Crystal; Space group; System; Method; Remark; Result
SrMgIn2; P4/mmm; -; r2SCAN meta-GGA; -; "energy above hull 91 meV/atom; cohesive energy 2.46 eV/atom; states at Fermi level 0.31 per eV per atom; unenhanced Sommerfeld coefficient 2.96 mJ/(mol K²); density 5.18 g/cm³"
MgZrFe4; F-43m; -; r2SCAN meta-GGA; -; "energy above hull 71 meV/atom; cohesive energy 4.38 eV/atom; states at Fermi level 1.10 per eV per atom; unenhanced Sommerfeld coefficient 15.60 mJ/(mol K²); density 6.49 g/cm³"
orthorhombic NiSnSb; Pmn2_1; -; r2SCAN meta-GGA; -; "energy above hull 36 meV/atom; cohesive energy 3.63 eV/atom; states at Fermi level 0.29 per eV per atom; unenhanced Sommerfeld coefficient 2.07 mJ/(mol K²); density 7.95 g/cm³; formation energy with spin-orbit coupling -0.138 eV/atom"
orthorhombic Y2CuSi3; Fmmm; -; r2SCAN meta-GGA; -; "energy above hull 0.0 meV/atom; cohesive energy 5.16 eV/atom; states at Fermi level 0.26 per eV per atom; unenhanced Sommerfeld coefficient 3.72 mJ/(mol K²); density 4.83 g/cm³"
hexagonal LiAl3; P6_3/mmc; -; r²SCAN, quasi-harmonic to first order, at constant pressure, with the electrons' part, if any; -; heat capacity at constant pressure at 300 K by r2SCAN 92.4 J/(mol K)
tetragonal C8H4CuN4NiS4; P4_2/mmc; -; r²SCAN+rVV10; -; "energy above hull 255 meV/atom; cohesive energy 5.01 eV/atom; states at Fermi level 0.10 per eV per atom; unenhanced Sommerfeld coefficient 5.1 mJ/(mol K²); density 1.81 g/cm³"
monoclinic Li3U2HfS6; C2/m; -; r2SCAN meta-GGA; -; "energy above hull 57 meV/atom; cohesive energy 5.02 eV/atom; states at Fermi level 0.25 per eV per atom; unenhanced Sommerfeld coefficient 7.0 mJ/(mol K²); density 6.05 g/cm³; formation energy with spin-orbit coupling -1.694 eV/atom"
Hf0.58La0.23Si0.14Al0.05O0.744N0.744 glass; -; -; r²SCAN+rVV10; a learned potential made the glass; "vibrational entropy at 300 K 2.49 k_B per atom; zero-point energy 70.4 meV/atom"
orthorhombic CaAuGe; Imm2; -; r2SCAN meta-GGA; -; "energy above hull 0.0 meV/atom; cohesive energy 3.91 eV/atom; states at Fermi level 0.27 per eV per atom; unenhanced Sommerfeld coefficient 1.89 mJ/(mol K²); density 8.18 g/cm³; formation energy with spin-orbit coupling -0.799 eV/atom"
orthorhombic BaMg2Ga6; Immm; -; r2SCAN meta-GGA; -; "energy above hull 53 meV/atom; cohesive energy 2.81 eV/atom; states at Fermi level 0.28 per eV per atom; unenhanced Sommerfeld coefficient 5.94 mJ/(mol K²); density 5.06 g/cm³"
rhombohedral Bi5Ga3Cl12; R-3c; -; r²SCAN+rVV10; -; "isochoric heat capacity (50 K) 240 J/(mol K); isochoric heat capacity (100 K) 356 J/(mol K); isochoric heat capacity (200 K) 442 J/(mol K); isochoric heat capacity (298 K) 470 J/(mol K); isochoric heat capacity (600 K) 490 J/(mol K); isochoric heat capacity (1000 K) 496 J/(mol K)"
rhombohedral Ac2TeSe; R-3m; -; r²SCAN+rVV10, harmonic; -; "ratio of the lowest phonon gap's upper edge to its lower (1 if there is no gap) by r2SCAN 1.28; zero-point energy by r2SCAN 18.6 meV per atom; vibrational entropy at 298 K by r2SCAN 184.8 J/(mol K)"
hexagonal NbCo3B2; P6/mmm; -; r2SCAN meta-GGA; -; "energy above hull 98 meV/atom; cohesive energy 5.82 eV/atom; states at Fermi level 0.44 per eV per atom; unenhanced Sommerfeld coefficient 6.18 mJ/(mol K²); density 8.30 g/cm³"
amorphous As24Sb7S69; -; -; r²SCAN+rVV10; a learned potential made the glass; "vibrational entropy at 300 K 4.11 k_B per atom; zero-point energy 37.7 meV/atom"
monoclinic Y4CuO7; C2/m; -; r²SCAN+U; -; "energy above hull 80 meV/atom; states at Fermi level 0.06 per eV per atom; unenhanced Sommerfeld coefficient 1.7 mJ/(mol K²); density 5.71 g/cm³"
orthorhombic CrNiP; Pnma; -; PBEsol+DMFT; not the ground state; electronic heat capacity coefficient γ 34.29 mJ/(mol K²)
cubic AgCr4SnSe8; F-43m; -; r2SCAN meta-GGA; -; "vibrational entropy (50 K) 57 J/(mol K); vibrational entropy (100 K) 172 J/(mol K); vibrational entropy (200 K) 361 J/(mol K); vibrational entropy (298 K) 489 J/(mol K); vibrational entropy (600 K) 725 J/(mol K); vibrational entropy (1000 K) 902 J/(mol K)"
tetragonal ErMgSn; I4/mmm; -; r2SCAN meta-GGA; 4f levels left out; "energy above hull 0.0 meV/atom; states at Fermi level 0.31 per eV per atom; unenhanced Sommerfeld coefficient 2.19 mJ/(mol K²); density 6.90 g/cm³; formation energy with spin-orbit coupling -0.638 eV/atom"
tetragonal Ba2InGa4Sn3; P-4m2; -; r2SCAN meta-GGA; -; "energy above hull 31 meV/atom; cohesive energy 3.20 eV/atom; states at Fermi level 0.28 per eV per atom; unenhanced Sommerfeld coefficient 6.5 mJ/(mol K²); density 6.27 g/cm³; formation energy with spin-orbit coupling -0.444 eV/atom"
tetragonal Rh5Zn4Ge; P4/mmm; -; r2SCAN meta-GGA; -; "energy above hull 60 meV/atom; cohesive energy 4.18 eV/atom; states at Fermi level 0.33 per eV per atom; unenhanced Sommerfeld coefficient 7.9 mJ/(mol K²); density 10.53 g/cm³"
Sr3Ag2Au; Cmmm; -; r2SCAN meta-GGA; -; "energy above hull 61 meV/atom; cohesive energy 2.83 eV/atom; states at Fermi level 0.76 per eV per atom; unenhanced Sommerfeld coefficient 10.80 mJ/(mol K²); density 6.49 g/cm³; formation energy with spin-orbit coupling -0.409 eV/atom"
orthorhombic CuMgO2; Cmme; -; r2SCAN meta-GGA; -; "vibrational entropy (50 K) 2.0 J/(mol K); vibrational entropy (100 K) 12.4 J/(mol K); vibrational entropy (200 K) 42.8 J/(mol K); vibrational entropy (298 K) 71.2 J/(mol K); vibrational entropy (600 K) 132.4 J/(mol K); vibrational entropy (1000 K) 181.2 J/(mol K)"
rhombohedral V3Co4Zn; R-3m; at the lattice parameters of Ti3Co4Zn; PBEsol+DMFT; -; electronic heat capacity coefficient γ 94.72 mJ/(mol K²)
YCoCuGe2; I-4m2; -; r2SCAN meta-GGA; -; "energy above hull 25 meV/atom; cohesive energy 4.63 eV/atom; states at Fermi level 0.30 per eV per atom; unenhanced Sommerfeld coefficient 3.55 mJ/(mol K²); density 7.22 g/cm³"